DFT results

DFT-r2SCAN predicts that EuHg5 [Cmmm] has a unit cell volume of 310.6 Å³ and a number of formula units Z of 2.
r2SCAN+rVV10 predicts that thallium hafnium bromide [P21/c] has a unit cell volume (Z = 2) of 570.4 Å³.
HISS predicts that Si4CGe3 [Cm] has a volume of the unit cell (Z = 2) of 287.0 Å³.
DFT-r2SCAN gives Zn2SeS [R3m] a volume of the unit cell (hexagonal axes) of 253.6 Å³ and a number of formula units Z of 3.